r2SCAN run on H₈NC₃Cl [P2₁/c, monoclinic], +2.4% uniaxial strain parallel to [010] finished: ε(0) = 4.1
r2SCAN run on CsBrO₃ [R3m, rhombohedral] finished: ε(0) = 5.6
PBEsol run on Cs2BiOF5 [I4mm], on the lattice of Cs2SbOF5 finished: ε(0) = 6.3
r2SCAN+rVV10 and PBEsol+U run on MgMn₃Te₄ [P-4m2, tetragonal] finished: ε(0) = 8.5
r2SCAN and HSE06 run on KGdPdO₃ [C2/m, monoclinic] finished: ε(0) = 13.1
PBEsol+U run on LuMoO₄ [C2/c, monoclinic] finished: ε(0) = 20.4
r2SCAN and HSE06 run on BaAg(SeO₃)₂ [C2/c, monoclinic] finished: ε(0) = 8.1
r2SCAN run on Zn3SeTe2 [Cc] finished: ε(0) = 10.3
r2SCAN run on Lu₂OSeF₂ [R-3m, rhombohedral], under biaxial strain of +2% in the (11-20) plane, other dimensions fixed finished: ε(0) = 17.5
r2SCAN and r2SCAN+rVV10 run on Ag₂CdSiTe₃S [Cm, monoclinic] finished: ε(0) = 11.2
PBEsol run on LiLaO₂ [R-3m, rhombohedral] finished: ε(0) = 14.5
HSE06 run on Zn₃W₂O₉ [P2₁/m, monoclinic] finished: ε(0) = 8.3
r2SCAN and r2SCAN+rVV10 run on Na₂ZnBr₄ [Pnma, orthorhombic] finished: ε(0) = 5.0
PBEsol run on CaZrGeO₅ [C2/c, monoclinic], (001)-plane biaxial strain: +0.8% finished: ε(0) = 27.5
PBEsol+U run on BaMnF₄ [Cmc2₁, orthorhombic] finished: ε(0) = 11.6
r2SCAN and HSE06 run on Han purple (BaCuSi₂O₆) [I4/mmm, tetragonal] (remark: has imaginary modes) finished: ε(0) = 8.9
r2SCAN run on Cu3SbS3 [P212121] finished: ε(0) = 11.8
r2SCAN+D3(BJ) run on K2MgH3F [Immm], +2% biaxial strain in the (001) plane, other dimensions held finished: ε(0) = 7.2
r2SCAN run on Bi₂MgPdO₆ [P2₁/c, monoclinic] finished: ε(0) = 32.4
r2SCAN run on Ca₃ZnON₂ [P4/mmm, tetragonal] finished: ε(0) = 15.0
r2SCAN run on Hf₂Ru₃Sb₂ [R3m, rhombohedral] finished: ε(0) = 42.1
PBEsol run on Mg₂Ag₄Si₂Se₅S₃ [P1, triclinic] (remark: doubtful) finished: ε(0) = 9.2
r2SCAN+U and HSE06 run on CaNiCoF6 [P42nm] finished: ε(0) = 6.0
r2SCAN and r2SCAN+rVV10 run on NaInBr₄ [P2₁2₁2₁, orthorhombic] finished: ε(0) = 7.0
r2SCAN run on afwillite (Ca₃Si₂O₆(OH)₂·2H₂O) finished: ε(0) = 8.0
r2SCAN+U and HSE06 run on LaMnO4 [P21/c] finished: ε(0) = 17.7
r2SCAN run on Zn₂Ga₂O₅ [R3m, rhombohedral] finished: ε(0) = 12.2
r2SCAN run on delafossite-type CuTaN₂ finished: ε(0) = 138.0
r2SCAN+U and HSE06 run on NaMo₂(PO₄)₃ [C2, monoclinic] finished: ε(0) = 8.6
r2SCAN run on RbSrCaO₆I [R3, rhombohedral], 2.5 GPa finished: ε(0) = 8.6
r2SCAN+D4, with HSE06's ε∞ run on perovskite YFeO₃ finished: ε(0) = 28.5
r2SCAN run on CaBiBO₄ [C2/m, monoclinic] finished: ε(0) = 19.9